AlPt2 (space group Fm-3m, No. 225); DFT-r2SCAN; lowest ω_opt(Γ) (< 0 if imaginary) 159.9 cm⁻¹; average linear CTE at room temperature 8.126 ×10⁻⁶ K⁻¹; Grüneisen γ(300 K) 1.952; molar heat capacity at constant pressure and 300 K 69.90 J/(mol K); standard entropy at 298.15 K 98.58 J/(mol K)
Bi4Au4Sr3 (space group Immm, No. 71); r2SCAN+rVV10; energy above the ground-state hull 70 meV atom⁻¹; atomisation energy per atom 3.46 eV atom⁻¹; DOS at the Fermi level 0.25 per eV per atom; Sommerfeld constant without mass enhancement 6.5 mJ/(mol K²); D_calc 9.81 g/cm3; SOC-corrected formation energy -0.592 eV atom⁻¹
AlZr5Si2N (space group C2/c, No. 15); a learned potential, harmonic, on a structure that the potential relaxed and DFT didn't; MLIP ratio of the top to the bottom of the first phonon gap (1 if gapless) 1.1; zero-point vibrational energy (ZPVE) from a machine-learning interatomic potential 45.1 meV atom⁻¹; vibrational contribution to the entropy at T = 298 K (ML potential) 229.5 J/(mol K)
Zn3Cu2Gd (space group P6/mmm, No. 191); DFT-r2SCAN; energy above the ground-state hull 0.0 meV atom⁻¹; atomisation energy per atom 3.02 eV atom⁻¹; DOS at the Fermi level 0.46 per eV per atom; Sommerfeld constant without mass enhancement 6.54 mJ/(mol K²); D_calc 8.41 g/cm3
CrO3 (space group P2_1/c, No. 14); r2SCAN+rVV10; C_V at 50 K 18.8 J/(mol K); C_V at 100 K 35.6 J/(mol K); C_V at 200 K 56.8 J/(mol K); C_V at 298 K 69.2 J/(mol K); C_V at 600 K 87.6 J/(mol K); C_V at 1000 K 94.8 J/(mol K); vs measured: CrO3 (Ama2): heat capacity = 69.3 J/(mol K) (298 K)
PbSr2 (space group Fm-3m, No. 225); DFT-PBEsol; lowest ω_opt(Γ) (< 0 if imaginary) 87.80 cm⁻¹; average linear CTE at room temperature 16.33 ×10⁻⁶ K⁻¹; Grüneisen γ(300 K) 1.268; molar heat capacity at constant pressure and 300 K 75.21 J/(mol K); standard entropy at 298.15 K 151.56 J/(mol K)
Y4Pt2Zn5 (space group P2/m); DFT-r2SCAN; energy above the ground-state hull 140 meV atom⁻¹; atomisation energy per atom 3.84 eV atom⁻¹; DOS at the Fermi level 0.62 per eV per atom; Sommerfeld constant without mass enhancement 15.9 mJ/(mol K²); D_calc 7.63 g/cm3; SOC-corrected formation energy -0.628 eV atom⁻¹
Sc3Ca2Sb4 (space group P2_1/c, No. 14); r2SCAN+rVV10; energy above the ground-state hull 3 meV atom⁻¹; atomisation energy per atom 4.29 eV atom⁻¹; DOS at the Fermi level 0.45 per eV per atom; Sommerfeld constant without mass enhancement 9.54 mJ/(mol K²); D_calc 5.04 g/cm3; SOC-corrected formation energy -1.151 eV atom⁻¹
TiZrAg (space group I4mm); PBEsol+DMFT; Sommerfeld coefficient γ 4.335 mJ/(mol K²)
MoZrB3 (space group Cmcm, No. 63); DFT-r2SCAN; energy above the ground-state hull 65 meV atom⁻¹; atomisation energy per atom 6.76 eV atom⁻¹; DOS at the Fermi level 0.24 per eV per atom; Sommerfeld constant without mass enhancement 2.85 mJ/(mol K²); D_calc 7.11 g/cm3
MnTe2O5 (space group P4_2/nbc, No. 133); r2SCAN+U; phonon contribution to the entropy (T = 50 K) 21.6 J/(mol K); phonon contribution to the entropy (T = 100 K) 60.0 J/(mol K); phonon contribution to the entropy (T = 200 K) 131.2 J/(mol K); phonon contribution to the entropy (T = 298 K) 188.8 J/(mol K); phonon contribution to the entropy (T = 600 K) 310.4 J/(mol K); phonon contribution to the entropy (T = 1000 K) 408.0 J/(mol K)
Ti4Zn (space group I4/mmm); PBEsol+DMFT; Sommerfeld coefficient γ 17.765 mJ/(mol K²)
Ga4Ir2YLa (space group Amm2, No. 38); DFT-r2SCAN; energy above the ground-state hull 63 meV atom⁻¹; atomisation energy per atom 5.00 eV atom⁻¹; DOS at the Fermi level 0.65 per eV per atom; Sommerfeld constant without mass enhancement 12.16 mJ/(mol K²); D_calc 9.56 g/cm3; SOC-corrected formation energy -0.787 eV atom⁻¹
Hf2TiSe3Te3 (space group P3m1), at 0.5 GPa; PBEsol+DMFT; Sommerfeld coefficient γ 5.400 mJ/(mol K²)
Sc4Rh5Cu (space group P4/mmm); DFT-r2SCAN; energy above the ground-state hull 26 meV atom⁻¹; atomisation energy per atom 5.58 eV atom⁻¹; DOS at the Fermi level 0.39 per eV per atom; Sommerfeld constant without mass enhancement 9.3 mJ/(mol K²); D_calc 8.01 g/cm3
Au4Cu (space group C2/m, No. 12); DFT-r2SCAN; energy above the ground-state hull 16 meV atom⁻¹; atomisation energy per atom 3.53 eV atom⁻¹; DOS at the Fermi level 0.26 per eV per atom; Sommerfeld constant without mass enhancement 3.10 mJ/(mol K²); D_calc 17.21 g/cm3; SOC-corrected formation energy -0.015 eV atom⁻¹